First-principles data

Ag2CdSiSe2S2 (Fmm2)
functional: r2SCAN meta-GGA
main component Vzz of the EFG tensor at Se: 24.3 ×10²¹ V/m²
asymmetry parameter of the electric field gradient at Se: 0.75
main component Vzz of the EFG tensor at S: 10.1 ×10²¹ V/m²
asymmetry parameter of the electric field gradient at S: 0.26
absolute value of the nuclear quadrupole coupling constant of sulfur: 16.9 MHz
highest nuclear quadrupole resonance frequency of sulfur: 8.56 MHz